| Compound | Symmetry | System | Theory | Remark | Result |
|---|---|---|---|---|---|
| Zr-Sn compound Zr₂Sn | I4/mcm, No. 140 | - | DFT-HSE06 | - | volume 22.7 Å³/atom |
| AcCeN₂I | P2₁/m, No. 11 | - | r²SCAN+rVV10 | - | electron effective mass along the a axis 7.8 mₑ; electron effective mass m_e* along the b direction 11 mₑ; out-of-plane (⊥ ab) electron effective mass m* 12 mₑ |
| Au-Cu-Zn compound AuCu₄Zn₄ | I4/mmm, No. 139 | - | DFT-PBEsol | - | ΔE_f -0.10 eV atom⁻¹ |
| calcium tin germanide (Ca₂SnGe₂) | P4/mbm, No. 127 | - | DFT-r2SCAN | - | intrinsic resistivity at 300 K 39.0 uOhm cm |
| Sr-Ca-La-Ni compound SrCaLa₂Ni | P4/mmm, No. 123 | - | DFT-r2SCAN | - | minimum La–Ni interatomic distance 2.77 angstrom; minimum Ca–Ni interatomic distance 2.99 angstrom; minimum Sr–Ca interatomic distance 3.92 angstrom |
| CsTa₃O₁₂Se₂ | P3̄m1, No. 164 | - | r²SCAN shifted to the HSE06 gap | - | n_o(589 nm) 2.05; RI at 589 nm (along c) 1.86 |
| ordered Mg₀.₈Cd₀.₂S | I4̄m2, No. 119 | - | DFT-r2SCAN | - | calculated band-gap energy 3.25 eV |
| (001)-oriented Zr₆NO₂ surface | Pnnm, No. 58 | d_slab = 19.4 Å | DFT (LDA) | doubtful: it includes the strain energy of another functional's geometry | γ_surf 2.16 J m⁻² |
| cesium zinc nickel fluoride (Cs₂ZnNiF₆) | R3̄m, No. 166 | - | r²SCAN+U shifted to the HSE06 gap | - | zero-frequency electronic refractive index 1.57; electronic dielectric constant 2.47; optical constant n at 589 nm 1.58; Δn (long-wavelength limit) 0.006; birefringence at a wavelength of 589 nm 0.006; Abbe's number 77 |
| Ni3InSn2 | P6/mmm | - | DFT-r2SCAN | - | calculated band-gap energy 0.00 eV |
| MoWTe₂Se₂ | P6̄m2, No. 187 | - | DFT-HSE06 | - | calculated lowest direct bandgap 0.62 eV; calculated electronic band gap E_g with SOC included 0.30 eV; calculated direct band gap with SOC 0.30 eV |
| Zr-Cu-Al compound Zr₆CuAl₂ | P6̄2m, No. 189 | - | DFT-r2SCAN | - | interband contribution to ε_2 at 0.5 eV 45; interband contribution to ε_2 at 0.75 eV 30; interband contribution to ε_2 at 1 eV 19; interband contribution to ε_2 at 1.25 eV 22; interband contribution to ε_2 at 1.5 eV 26; interband contribution to ε_2 at 2 eV 24 |